formula & space group & functional & p type limit above valence band [eV] & n type limit below conduction band [eV] \\
\hline
AgMg2GaS4 & #121 & r²SCAN with HSE06 band edges & 0.81 & 0.85 \\
orthorhombic Ca2Si & - & r²SCAN with HSE06 band edges & -0.33 & -0.64 \\